{"compound": "Mg4Pd4Pt5", "space_group": "I4/m", "method": "r2SCAN", "unit-cell volume [Å³]": 398.3, "number of formula units Z": 2}
{"compound": "CsKZnBe2Te4", "space_group": "C2/m", "method": "r2SCAN+rVV10", "conventional cell volume [Å³]": 1087, "number of atoms in the cell": 36}
{"compound": "AgSiTe2", "space_group": "Pc", "method": "r2SCAN+rVV10", "volume of the unit cell [Å³]": 469.9, "number of atoms in the cell": 16}
{"compound": "CdCuCsF6", "space_group": "Imma", "method": "r2SCAN", "unit cell volume [Å³]": 589.3, "number of formula units Z": 4}